Compound  Symmetry  Method  Result
In4TeSe2S  Fmm2  PBE  cell volume 962.3 Å³; number of formula units Z 4; volume per atom 30.07 Å³
Li2CrO3  Immm  HSE06  cell volume (12 atoms) 96.72 Å³
GeO2  I41/amd  r2SCAN  cell volume (Z = 4) 124.1 Å³
CuCsO  Cmcm  r2SCAN+U  cell volume 311.3 Å³; number of formula units Z 4; volume per atom 25.94 Å³